PdAuAl2 (P4/mmm) was studied in r²SCAN, where its unit cell volume equals 60.24 Å³ and its number of formula units Z equals 1. Within GGA-PBEsol, Mn₈Cr (I4/mmm) is found to have a cell volume of 188.3 Å³ and a number of formula units Z of 2. Within r2SCAN+rVV10, SnTi₃O₈ (Cmmm) is found to have a unit-cell volume of 258.2 Å³ and a number of formula units Z of 2. Within MACE-MPA-0 (machine-learned potential), Lu2CoIn3 (P63/mmc) is found to have a cell volume (12 atoms) of 258.9 Å³. RuLa₂Ge (Amm2) was studied in rMS-RPBEl, where its cell volume equals 200.7 Å³ and its number of formula units Z equals 2. Within r²SCAN, PdPtGe₂ (Pmn2₁) is found to have a volume of the unit cell of 130.3 Å³ and a number of atoms in the cell of 8. Within SevenNet-0 (machine-learned potential), Nb₂TaNa₃O₉ (Cm) (remark: doubtful) is found to have a unit cell volume of 388.9 Å³, a number of formula units Z of 2 and a volume per atom of 12.96 Å³. rhombohedral barium titanate was studied in r2SCAN+rVV10, where its unit cell volume (hexagonal axes, 15 atoms) equals 192.6 Å³. Within GGA-PBEsol, InB₅P₃Sb₃ (P3m1) is found to have a unit-cell volume (Z = 1) of 199.8 Å³. Within N12, SnInCuCo₃ (P3m1) is found to have a unit cell volume (6 atoms) of 79.72 Å³. Within GGA-PBEsol, AgCuS (silver copper sulfide) (Cmcm) is found to have a cell volume V (Z = 4) of 213.1 Å³. Within EAM (force field), NiAgCu2 (P4mm) is found to have a cell volume V (4 atoms) of 53.35 Å³ and a volume per atom of 13.34 Å³. Cd₃SbCl₃ (Pm) was studied in vdW-DF3-opt2, where its cell volume equals 225.8 Å³, its number of atoms in the cell equals 7 and its volume per atom equals 32.25 Å³. Within GFN1-xTB (tight binding), RuO₂ (ruthenium dioxide) (Fm3̄m) is found to have a volume of the unit cell of 120.2 Å³ and a number of formula units Z of 4. NaGeO6I (P312) was studied in r²SCAN, where its cell volume equals 112.2 Å³, its number of formula units Z equals 1 and its volume per atom equals 12.46 Å³. Within LDA, Sn₂ZrS₅Se (P3m1) is found to have a cell volume V (Z = 1) of 197.7 Å³.